Compound & Space group & Method & Result \\
\hline
Ag2Al2Hg & I4/mmm & r2SCAN+rVV10 & spin polarization P of the electric current (P < 0 for minority spin) 0.00 %; RMS Fermi velocity v_F,rms 11.35 10⁵ m/s; minimum plasma energy ħω_p over all directions 6.13 eV; ρλ 9.0 10⁻¹⁶ Ω m²; ρ × λ (best axis) 7.5 10⁻¹⁶ Ω m²; highest ρλ among the transport axes 15.4 10⁻¹⁶ Ω m² \\
ordered Hf0.75Zr0.25N & Pm-3m & r2SCAN meta-GGA & spin polarization P of the electric current (P < 0 for minority spin) 0.00 %; minimum plasma energy ħω_p over all directions 9.03 eV; maximum directional plasma frequency ω_p,max 9.03 eV; ρλ 6.8 10⁻¹⁶ Ω m²; ρ × λ (best axis) 6.8 10⁻¹⁶ Ω m²; highest ρλ among the transport axes 6.8 10⁻¹⁶ Ω m² \\